First-principles data

| Compound | Space group | Case | Functional | Remark | Result | expt. |
|---|---|---|---|---|---|---|
| Ba2O6OsRb | P2_1/c | - | r²SCAN | - | worst-axis resistivity scaling figure of merit ρ_0 × λ 197 ×10⁻¹⁶ Ω m²; spin polarization P of the electric current 100 % | - |
| Ba2ClF7MnNi | P2_1/m | - | r2SCAN+U | - | net magnetization 0.25 μB per atom | - |
| Au3Po4Ta | P-43m | - | HSE06 | - | computed VBM–CBM gap 1.00 eV | - |
| TiN on ZnS(110) | - | - | r2SCAN with HSE06 band edges | this method failed a lab check: a barrier's change between two contacts on one III–V crystal; this method failed a lab check: a barrier's change between two nitrides or other such compounds on Si or Ge | Schottky barrier height for electrons 1.24 eV; Schottky barrier height for holes 2.11 eV | - |
| C4H7ON | P-1 | - | r2SCAN+rVV10 | - | computed minimum direct energy gap 5.32 eV | - |
| AsBa2GaSn | P2_1/m | - | HSE06 | - | computed minimum direct energy gap 0.53 eV; computed band gap with SOC 0.20 eV; computed minimum direct band gap with spin-orbit coupling 0.54 eV | - |
| Sr3Sc2O6 | I4/mmm | interstitial O | r2SCAN with HSE06 band edges | further charges may be stable | (0/-2) CTL above the VBM 1.25 eV; (0/-2) CTL below the CBM 2.80 eV | - |
| orthorhombic PdSe2 | Pbca | - | r2SCAN+rVV10 | - | crystal density 6.67 g/cm^3; energy relative to competing phases 8 meV per atom; cohesion energy 3.58 eV/atom; DOS at the Fermi level 0.04 per eV per atom | density 6.77 g/cm³ (distorted pyrite-type orthorhombic) |
| Y3WO7 | Cmcm | - | r2SCAN+U | - | average Bader volume per Y atom 12.3 Å3; average Bader volume per W atom 10.1 Å3; average Bader volume per O atom 13.8 Å3 | - |
| Co6GaSc12 | Im-3 | - | r²SCAN | - | interstitial electron count per f.u. 1.17 | - |
| Ag6GaSn | P4/mmm | Cd substitutional on Ag (Cd(Ag)) (next to 8 Ag and 4 Ga), 1 in every 24 substituted | r2SCAN+rVV10 | doubtful: it includes the strain energy of another functional's geometry | substitution energy E_sub -0.07 eV | - |
| NbNi14Ti | P4/mmm | - | r²SCAN | - | titanium 3d occupation number per atom 2.9; titanium 3d band centre (filled states only, Fermi level at zero) -2.82 eV; niobium 4d occupation number per atom 4.4; niobium 4d band centre (filled states only, Fermi level at zero) -3.56 eV; nickel 3d occupation number per atom 8.8; nickel 3d band centre (filled states only, Fermi level at zero) -2.22 eV | - |
| Ba2O5Te | C2/c | - | HSE06 | - | computed VBM–CBM gap 4.34 eV | - |
| LN-type O3SnZn | - | Pm substitutional on Zn (Pm(Zn)), defect formation energy minimized over growth conditions | r2SCAN with HSE06 band edges | - | formation energy with the Fermi level at midgap -0.33 eV | - |
| Ag3FeO8V2 | C2/c | - | r2SCAN+U | - | Ag RMS displacement per axis at 298 K 0.157 Å; Fe RMS displacement per axis at 298 K 0.090 Å; V RMS displacement per axis at 298 K 0.089 Å; O RMS displacement per axis at 298 K 0.116 Å | - |
| La6P2SbTe3 | C2/m | - | r2SCAN+rVV10 | - | antimony 5p band centre (filled states only, Fermi level at zero) -2.29 eV; phosphorus 3p occupation number per atom 3.8; phosphorus 3p band centre (filled states only, Fermi level at zero) -2.64 eV; tellurium 5s occupation number per atom 1.6; tellurium 5s band centre (filled states only, Fermi level at zero) -11.82 eV; tellurium 5p occupation number per atom 4.4 | - |
| F6IrMg | P312 | - | r2SCAN+SOC | - | magnetocrystalline anisotropy K -21.4 MJ/m³; MAE -13 meV per magnetic atom | - |
| RhAuZn2 | P4/mmm | - | r²SCAN | - | E_form -0.41 eV/atom | - |
| Co2InNi2U | Imm2 | - | LDA | - | D(E) averaged from about 0.4 eV below to about 0.4 eV above E_F 1.238 states/eV per atom | - |
| C3Mo2Nb2 | C2/m | - | r²SCAN | - | shear modulus G 124 GPa; E-modulus 314 GPa | - |
| Hf3Cu4Ge2 | P-62m | - | r²SCAN | - | total e–ph coupling constant 0.34; share of the total EPC constant due to the three lowest-frequency phonon branches 19 %; superconducting transition temperature 0.00 K; superconducting Tc from anisotropic theory 0.10 K; renormalized Sommerfeld coefficient γ_0(1 + λ_ep) 11 mJ/(K² mol of formula units); N(E_F) for both spins 0.37 per eV per atom | - |
| BaHfNbO6Sr | F-43m | - | r²SCAN | - | Fermi-level density of states g(E_F) in the presence of SOC 0.24 per eV per atom | - |
| PdPtS4 | P2_1/c | neutral Pt-on-Pd antisite defect (Pt(Pd)), relative to the pure elements, supercell of 24 atoms | HSE06 | doubtful: it includes the strain energy of another functional's geometry | ΔE_f -0.10 eV | - |
| F4Pb | I4/mmm | - | HSE06 | - | computed minimum direct energy gap 4.27 eV; computed band gap with SOC 3.84 eV; computed minimum direct band gap with spin-orbit coupling 4.29 eV | - |
| La2Ni2O5 | C2/c | - | HSE06 | - | mean Ni–neighbor distance (4 nearest neighbors) 1.946 Å | - |
| half-Heusler FeTeTi | - | - | HSE06 | - | computed VBM–CBM gap 2.03 eV | - |
| Fe5Si7 | I4mm | -1% (001) biaxial strain | PBEsol | - | D(E) averaged from about 0.4 eV below to about 0.4 eV above E_F 0.818 states/eV per atom; spin polarization near the Fermi level -19.28 %; max. atomic spin moment m_s 0.438 μB; E(ε) − E(0) 2.104 meV per atom; ⟨σ_∥⟩ (tension positive) -2.914 GPa | - |
| CoPt6Rh2Sc3 | C2/m | -3.6% (001) biaxial strain | PBEsol | - | cell volume per atom 14.2 A^3/atom | - |
| C11H18N2Sn | P-1 | - | r2SCAN+rVV10 | - | E_form -0.07 eV/atom | - |
| F8ThZr | P2_1/c | - | HSE06 | - | computed minimum direct energy gap 8.30 eV; computed band gap with SOC 8.24 eV; computed minimum direct band gap with spin-orbit coupling 8.26 eV | - |
| CdCsInTe3 | C2/c | - | HSEsol | - | computed minimum direct energy gap 2.07 eV | band gap 1.78 eV (direct) |
| BNZr4 | R-3m | - | r²SCAN | - | weighted surface energy of the Wulff shape 1.70 J m-2; flatness of the equilibrium crystal shape 1.256; crystal elongation from the Wulff construction 1; ΔE_f (5 nm particle) -0.557 eV/atom | - |